tetragonal Zn7PtCa2 (space group P-4m2) was studied in r2SCAN, where its color coordinate L* equals 91, its color coordinate a* equals -1, its b* coordinate in CIELAB colour space equals 9 and its chroma in the CIE L*a*b* colour space equals 9.

Within r2SCAN, tetragonal Pt4Rh4Ru (space group I4/mmm) is found to have a color coordinate L* of 91, a color coordinate a* of -1, a b* coordinate in CIELAB colour space of 3 and a chroma in the CIE L*a*b* colour space of 3.

monoclinic Ag6Cu (space group C2/m) was studied in r2SCAN, where its color coordinate L* equals 96, its color coordinate a* equals 0.00, its b* coordinate in CIELAB colour space equals 13 and its chroma in the CIE L*a*b* colour space equals 13.

CsMo3S3 (space group P63/m) was studied in r2SCAN, where its color coordinate L* equals 65, its color coordinate a* equals 0.00, its b* coordinate in CIELAB colour space equals -10 and its chroma in the CIE L*a*b* colour space equals 10.

Within r2SCAN, La2Au3Zn2 (space group Cmcm) is found to have a color coordinate L* of 80, a color coordinate a* of 0.00, a b* coordinate in CIELAB colour space of 5 and a chroma in the CIE L*a*b* colour space of 5.

Within r2SCAN, tetragonal AuIr3Ca2Ge4 (space group P-4m2) is found to have a color coordinate L* of 79, a color coordinate a* of 7, a b* coordinate in CIELAB colour space of 10 and a chroma in the CIE L*a*b* colour space of 13.

Within r2SCAN, tetragonal Al3CuPd12 (space group P4/mmm) is found to have a color coordinate L* of 83, a color coordinate a* of 0.00, a b* coordinate in CIELAB colour space of 3 and a chroma in the CIE L*a*b* colour space of 3.

Within r2SCAN, HfPt4Zn2In (space group P4/mmm) is found to have a color coordinate L* of 77, a color coordinate a* of -3, a b* coordinate in CIELAB colour space of 2 and a chroma in the CIE L*a*b* colour space of 3.

Within r2SCAN, orthorhombic Al4Pd4La3 (space group Immm) is found to have a color coordinate L* of 77, a color coordinate a* of 2, a b* coordinate in CIELAB colour space of 0.00 and a chroma in the CIE L*a*b* colour space of 2.

tetragonal Al5CrHf (space group P4/mmm) was studied in r2SCAN, where its color coordinate L* equals 75, its color coordinate a* equals 1, its b* coordinate in CIELAB colour space equals 0.00 and its chroma in the CIE L*a*b* colour space equals 1.

Within r²SCAN+rVV10, Sr2RhAs (space group Amm2) is found to have a color coordinate L* of 74, a color coordinate a* of -2, a b* coordinate in CIELAB colour space of 7 and a chroma in the CIE L*a*b* colour space of 7.

Ta5Sb4 (space group I4/m) was studied in r2SCAN, where its color coordinate L* equals 75, its color coordinate a* equals 1, its b* coordinate in CIELAB colour space equals 4 and its chroma in the CIE L*a*b* colour space equals 4.